DFT results

At the DFT-r2SCAN level, FeNi2Pt (I4/mmm, No. 139) shows an energy above hull of 51 meV/atom, a cohesive energy of 5.10 eV/atom, a states at Fermi level of 0.87 per eV per atom, an unenhanced Sommerfeld coefficient of 8.24 mJ/(mol K²), a density of 12.49 g/cm³ and a formation energy with spin-orbit coupling of -0.188 eV/atom. At the DFT-r2SCAN level, KGa3 (I-4m2, No. 119) shows a vibrational entropy (50 K) of 22.8 J/(mol K), a vibrational entropy (100 K) of 63.6 J/(mol K), a vibrational entropy (200 K) of 122.0 J/(mol K), a vibrational entropy (298 K) of 159.6 J/(mol K), a vibrational entropy (600 K) of 228.0 J/(mol K) and a vibrational entropy (1000 K) of 278.8 J/(mol K). At the DFT-r2SCAN level, Y4PdTe (Pnma, No. 62) shows an energy above hull of 35 meV/atom, a cohesive energy of 4.63 eV/atom, a states at Fermi level of 0.60 per eV per atom, an unenhanced Sommerfeld coefficient of 8.46 mJ/(mol K²), a density of 6.01 g/cm³ and a formation energy with spin-orbit coupling of -0.821 eV/atom. At the DFT-r2SCAN level, Sr2NbWN5 (Cmc2_1, No. 36) shows an isochoric heat capacity (50 K) of 36.9 J/(mol K), an isochoric heat capacity (100 K) of 83.7 J/(mol K), an isochoric heat capacity (200 K) of 140.4 J/(mol K), an isochoric heat capacity (298 K) of 171.9 J/(mol K), an isochoric heat capacity (600 K) of 207.0 J/(mol K) and an isochoric heat capacity (1000 K) of 217.8 J/(mol K). At the r2SCAN+rVV10 level, Tl3Ag2PaSe6 (C2/m, No. 12) shows an energy above hull of 32 meV/atom, a cohesive energy of 3.67 eV/atom, a states at Fermi level of 0.46 per eV per atom, an unenhanced Sommerfeld coefficient of 13.0 mJ/(mol K²), a density of 8.01 g/cm³ and a formation energy with spin-orbit coupling of -0.607 eV/atom. According to DFT-r2SCAN, LaCoAl5 (P4/mmm, No. 123) has an energy above hull of 120 meV/atom, a cohesive energy of 4.15 eV/atom, a states at Fermi level of 0.26 per eV per atom, an unenhanced Sommerfeld coefficient of 4.34 mJ/(mol K²) and a density of 4.28 g/cm³. According to DFT-r2SCAN, MnCuAu2 (P4/mmm) has an energy above hull of 23 meV/atom, a cohesive energy of 3.69 eV/atom, a states at Fermi level of 0.31 per eV per atom, an unenhanced Sommerfeld coefficient of 2.88 mJ/(mol K²), a density of 13.74 g/cm³ and a formation energy with spin-orbit coupling of -0.215 eV/atom. At the PBEsol+DMFT level, ZrIrNiSn (R3m, No. 160) (uniaxial strain ε = +2.4% along [11-20]) shows an electronic heat capacity coefficient γ of 10.268 mJ/(mol K²).